At the r²SCAN + SOC level, Ni5Cu3 [Cmmm, #65] shows a net spin magnetization of 0.35 T.
According to r²SCAN, YUPt6 [P4/mmm, #123] has an average interband ε₂ between 800 and 2500 nm of 11.
According to r²SCAN, MgPd3B [Cc, #9] has a plasma energy of 4.06 eV, an rms band velocity at the Fermi level of 6.46 ×10⁵ m/s, a bulk resistivity × electron mean free path of 20.5 ×10⁻¹⁶ Ω m², a lowest free-carrier plasma energy of 3.51 eV, a maximum plasma energy ħω_p of 4.77 eV and an electrical resistivity times electron mean free path (ρ·λ) for transport along the best axis of 16.0 ×10⁻¹⁶ Ω m².
According to r²SCAN+rVV10, InSnF3 [Cmc2_1, #36] has an average QTAIM charge of In of 0.88 e, an average QTAIM charge of Sn of 1.56 e and an average QTAIM charge of F of -0.81 e.
According to r²SCAN with HSE06's shift, non-crystalline Zn–In–Ge–O (22.1 at.% Zn, 16.1 at.% In, 5.2 at.% Ge and 56.6 at.% O) (remark: a learned potential made the glass) has an index of refraction (n) for 633 nm light of 2.059.
According to r²SCAN+rVV10, Mn(C3H6O)2(SCN)2 [P-1, #2] has a magnetic transition temperature (MFA) of 105 K, a Curie–Weiss temperature of -105 K, a magnon bandwidth of 11 meV, a max. magnon speed of 9.4 km s⁻¹ and a minimum spin-wave velocity of 0.35 km s⁻¹.
According to HSE, Sr3Sc2O5Te [P4/mmm, #123] has a calculated band gap Eg of 3.17 eV.
At the HSE level, Be2CdSe3 [Cc, #9] shows a calculated minimum direct band gap of 3.364 eV.
At the PBEsol+D3(BJ) level, LiHg2TlS4 [I-42m] shows a reciprocal of the direction-averaged inverse hole effective mass of 0.247 m_e, a G_VRH of 10.96 GPa, a Hill Young's modulus EH of 30.65 GPa, an elastic stiffness coefficient c11 of 54.98 GPa and an elastic stiffness coefficient c12 of 47.34 GPa.
According to r²SCAN, CaLaNi8C2 [P6/mmm, #191] has a plasma energy of 2.59 eV, an rms band velocity at the Fermi level of 2.19 ×10⁵ m/s, a bulk resistivity × electron mean free path of 17.7 ×10⁻¹⁶ Ω m², a lowest free-carrier plasma energy of 2.23 eV, a maximum plasma energy ħω_p of 3.19 eV and an electrical resistivity times electron mean free path (ρ·λ) for transport along the best axis of 11.5 ×10⁻¹⁶ Ω m².
At the r²SCAN level, MgCoGa3 [Pnma, #62] shows a spectral reflectance R(λ) at 450 nm of 57 %, a spectral reflectance R(λ) at 550 nm of 57 %, a spectral reflectance R(λ) at 633 nm of 54 % and a spectral reflectance R(λ) at 650 nm of 55 %.
At the r²SCAN+rVV10 level, C12H16Br2CuN4O2 [P-1, #2] shows a Pugh's ratio B/G of 2.20, a compressional wave velocity of 3.17 km s⁻¹, a transverse sound velocity of 1.69 km s⁻¹, a mean sound velocity vm of 1.88 km s⁻¹, a Debye characteristic temperature of 260 K and a minimal lattice thermal conductivity (k_min) of 0.78 W/(m·K).
At the MACE-MPA-0 (machine-learned potential) level, PbTiTeO6 [P-6c2, #188] shows a G_VRH of 33.66 GPa, a Hill Young's modulus EH of 89.53 GPa, an elastic stiffness coefficient c11 of 181.6 GPa, an elastic stiffness coefficient c12 of 97.70 GPa, an elastic stiffness coefficient c13 of 41.77 GPa and an elastic stiffness coefficient c33 of 111.4 GPa.
According to MACE-MPA-0 (machine-learned potential), La3Ag2NiGa2Sn [Imm2] has a bulk modulus K of 57 GPa.
According to G0W0 from PBE, tetraboron carbide (B4C) [Cm, #8] (single point on the r2SCAN geometry) has a calculated minimum direct band gap of 4.27 eV. In experiments on B4C (rhombohedral, R-3m), the band gap is 2.1 eV (298 K, listed as direct).
At the r²SCAN level, TiN deposited on CdSe(0001) shows an interface energy of 1.26 J m⁻².
At the HSE06 + SOC level, free holes in NaScGe2O6 pyroxene shows a peak τ-scaled power factor σS²/τ at 300 K of 9.4 ×10¹⁰ W/(m K² s), a peak τ-scaled power factor σS²/τ at 600 K of 16 ×10¹⁰ W/(m K² s) and a peak τ-scaled power factor σS²/τ at 900 K of 18 ×10¹⁰ W/(m K² s).
At the PET-OMAD-S (machine-learned potential) level, Cu2SnSiP4 [Ama2] shows a highest phonon frequency at q = 0 for the cell used in the calculation of 467.9 cm-1 and an energy relative to the ordered I-4 structure of 8.674 meV/atom.
At the r²SCAN + SOC level, CuTaO3 [R-3, #148] (remark: The undoped crystal's own electrons and holes change the coefficient by 10 μV/K or more up to 10¹⁸ per cm³ at 900 K, and the second set's often at heavier doping and lower temperature too. Those values hang on the gap, and on giving electrons and holes the same relaxation time. r2SCAN usually makes a gap too narrow. HSE06 gives these bands a gap of 2.93 eV; The holes are so heavy that they may hop rather than move in bands, which the calculation assumes) shows an intrinsic σ/τ at 900 K of 0.0015 ×10¹⁸ per Ω m s.
According to r²SCAN + SOC, BaP2 [P2_1/c, #14] (remark: The undoped crystal's own electrons and holes change the coefficient by 10 μV/K or more up to 10¹⁸ per cm³ at 600 K and up to 10¹⁹ at 900 K, and the second set's often at heavier doping and lower temperature too. Those values hang on the gap, and on giving electrons and holes the same relaxation time. r2SCAN usually makes a gap too narrow. HSE06 gives these bands a gap of 1.12 eV) has a Seebeck coefficient along the maximum-conductivity direction at zero doping and T = 600 K of -308 μV/K, a Seebeck coefficient along the maximum-conductivity direction at zero doping and T = 900 K of -180 μV/K, a 600 K undoped thermopower along the axis of second-highest σ of -305 μV/K, a 900 K undoped thermopower along the axis of second-highest σ of -252 μV/K, a thermoelectric power of the undoped crystal along its least conducting principal axis at 600 K of -38 μV/K and a thermoelectric power of the undoped crystal along its least conducting principal axis at 900 K of -75 μV/K.
According to Boltzmann equation in r²SCAN+U, CuZnAsO4 [P3_1, #144] (temperature: 300) has a directionally averaged κL at 300 K (BTE, r2SCAN+U) of 0.80 W/(m·K), a lowest directional κL at 300 K (r2SCAN+U, phonon BTE) of 0.59 W/(m·K), a lattice thermal conductivity anisotropy κ_max/κ_min at 300 K (r2SCAN+U, BTE) of 1.56, an average frequency-normalised phonon broadening at 300 K at the r2SCAN+U level of 6.6 % and an off-diagonal share of the phonon thermal conductivity at 300 K (Hubbard-corrected r2SCAN) of 49 %.
According to r²SCAN, SrYIr4 [F-43m] has a plasma energy of 3.40 eV, an rms band velocity at the Fermi level of 2.86 ×10⁵ m/s and a bulk resistivity × electron mean free path of 13.7 ×10⁻¹⁶ Ω m².
At the HSE12s level, a Cs2TeO2F4(010) slab [C2/m, #12] (9.4 Å thick film) shows a calculated band gap Eg of 5.46 eV.
At the r²SCAN+rVV10 level, C5H12ClN3O2 [P2_1, #4] shows a 2p orbital population per N atom (occupied states) of 4.0, a mean energy of the filled nitrogen 2p states measured from the valence band edge of -5.90 eV, a 3p orbital population per Cl atom (occupied states) of 5.7 and a mean energy of the filled chlorine 3p states measured from the valence band edge of -0.90 eV.